First-principles data

When NiCu$_{3}$ [Pmm2, #25] is calculated with DFT-PBEsol, the unit cell volume is 44.28 Å³ and the number of atoms in the cell is 4.
We ran DFT-PBE on inverse perovskite Er$_{3}$InN and found that its unit cell volume (Z = 1) is 107.8 Å³.
We ran DFT-PBE on CdHgSbCl [P3m1, #156] and found that its unit cell volume is 143.5 Å³ and its number of formula units Z is 1.
We ran DFT-PBEsol on Na$_{2}$Cs [P6$_{3}$/mmc, #194] and found that its unit cell volume is 647.1 Å³ and its number of formula units Z is 4.
We ran r2SCAN0 on AlB2-type LuB$_{2}$ and found that its unit cell volume is 33.57 Å³ and its number of atoms in the cell is 3.
When SnP [I4mm, #107] is calculated with DFT-PBEsol, the unit cell volume (Z = 2) is 86.25 Å³.
When KMgRhH$_{6}$ [F$\bar{4}$3m, #216] is calculated with DFT-PBEsol, the unit cell volume (Z = 4) is 365.7 Å³ and the volume per atom is 10.16 Å³.
We ran DFT-PBE on LaNi$_{2}$P$_{2}$ [I4/mmm, #139] and found that its unit cell volume is 155.6 Å³ and its number of atoms in the cell is 10.
When NaLi$_{2}$YSb$_{2}$ [P$\bar{3}$m1, #164] is calculated with DFT-PBEsol, the unit cell volume is 132.6 Å³, the number of atoms in the cell is 6 and the volume per atom is 22.10 Å³.
When Sc$_{5}$RhPd$_{4}$ [P4/mmm, #123] is calculated with SevenNet-l3i5 (machine-learned potential), the unit cell volume is 180.1 Å³ and the number of formula units Z is 1.
We ran r2SCAN+rVV10 on K$_{3}$Au [Cmce, #64] and found that its unit cell volume (32 atoms) is 1517 Å³ and its volume per atom is 47.40 Å³.
When Hf$_{2}$Sn$_{2}$Se$_{5}$S$_{3}$ [Cm, #8] is calculated with rVV10, the unit cell volume is 614.2 Å³ and the number of formula units Z is 2.
We ran DFT (r2SCAN) on LaBi$_{2}$O$_{4}$Cl [P4/mmm, #123] and found that its unit cell volume (8 atoms) is 143.1 Å³.
We ran r2SCAN+rVV10 on CaMg$_{2}$As$_{2}$ [P$\bar{3}$m1, #164] and found that its unit cell volume (5 atoms) is 114.9 Å³.
We ran RPBE on LiGaO2 [Pna21] and found that its unit cell volume is 185.6 Å³ and its number of formula units Z is 4.
When UAu$_{2}$Al$_{2}$ [C2/m, #12] is calculated with DFT (r2SCAN), the unit cell volume is 213.7 Å³ and the number of atoms in the cell is 10.
We ran DFT (r2SCAN) on V$_{15}$AsP$_{64}$ [C2, #5] and found that its unit cell volume is 2675 Å³ and its number of formula units Z is 2.
When Ti$_{2}$MoPd$_{3}$Ge$_{3}$ [Amm2, #38] is calculated with DFT (LDA), the unit cell volume (Z = 2) is 266.4 Å³.
We ran DFT-PBEsol on FePt$_{6}$Au [P4/mmm, #123] and found that its unit cell volume (Z = 1) is 119.0 Å³.
We ran DFT-PBEsol on Mn$_{6}$FeGaO$_{2}$ [Fm$\bar{3}$m, #225] and found that its unit cell volume (Z = 4) is 453.4 Å³ and its volume per atom is 11.34 Å³.
When MnPt$_{4}$ [Cmmm, #65] is calculated with DFT (r2SCAN), the unit cell volume (20 atoms) is 300.8 Å³ and the volume per atom is 15.04 Å³.
We ran DFT (r2SCAN) on MgLu$_{2}$HfO$_{6}$ [R$\bar{3}$, #148] and found that its unit cell volume (hexagonal axes, Z = 3) is 374.8 Å³ and its volume per atom is 12.49 Å³.
We ran r2SCAN+rVV10 on Ba$_{3}$P$_{2}$Se$_{8}$ [C2/c, #15] and found that its unit cell volume is 1525 Å³ and its number of atoms in the cell is 52.
When Y$_{2}$H$_{3}$Te [P$\bar{3}$m1, #164] is calculated with DFT (r2SCAN), the unit cell volume is 92.28 Å³ and the number of formula units Z is 1.
When Zr$_{2}$Si$_{2}$TeS [P4mm, #99] is calculated with OFR2, the unit cell volume (6 atoms) is 115.8 Å³.
We ran DFT-PBEsol on MnCoNi$_{6}$ [P4/mmm, #123] and found that its unit cell volume is 85.11 Å³ and its number of formula units Z is 1.
When HfTiMoZn [P4mm, #99] is calculated with optB88-vdW, the unit cell volume (Z = 1) is 68.67 Å³.
When NbWS$_{4}$ [P$\bar{6}$m2, #187] is calculated with PBE+D3(BJ), the unit cell volume is 107.9 Å³, the number of atoms in the cell is 6 and the volume per atom is 17.98 Å³.
When NiAu$_{2}$Sn$_{2}$ [I4$_{1}$/amd, #141] is calculated with DFT (r2SCAN), the unit cell volume is 384.8 Å³ and the number of atoms in the cell is 20.
We ran DFT-PBE on HoFeCrSi$_{2}$ [Pbcm, #57] and found that its unit cell volume is 299.6 Å³, its number of atoms in the cell is 20 and its volume per atom is 14.98 Å³.
When Zn$_{6}$Al$_{10}$B [R$\bar{3}$m, #166] is calculated with DFT (r2SCAN), the unit cell volume (hexagonal axes) is 1518 Å³ and the number of atoms in the cell is 102.
We ran r2SCAN+D3(BJ) on C$_{14}$H$_{4}$Te$_{12}$ [P2$_{1}$, #4] and found that its unit cell volume is 1290 Å³, its number of formula units Z is 2 and its volume per atom is 21.51 Å³.